Simulation summary

According to r2SCAN with HSE06 band edges, S on the In site in Bi3 In5 S12 [C2/m] (site 2a: 0 0 0) has a zero phonon line (electron capture at charge 0) of 1.31 eV, a relaxation energy (electron capture at charge 0) of 0.29 eV, a mean phonon energy (electron capture at charge 0) of 28 meV, a lower bound on the Huang Rhys factor (electron capture at charge 0) of 10.5, a classical barrier to nonradiative capture (electron capture at charge 0) of 0.88 eV and an emission peak if radiative (electron capture at charge 0) of 1.02 eV. At the r2SCAN with HSE06 band edges level, Ag vacancy in AgBi3O2(PO4)2 [P1] (remark: further charges may be stable) shows a zero phonon line (electron capture at charge 0) of 2.56 eV, a relaxation energy (electron capture at charge 0) of 1.06 eV, a mean phonon energy (electron capture at charge 0) of 55 meV, a classical barrier to nonradiative capture (electron capture at charge 0) of 0.53 eV, an emission peak if radiative (electron capture at charge 0) of 1.50 eV and an emission width at 300 K (electron capture at charge 0) of 0.64 eV.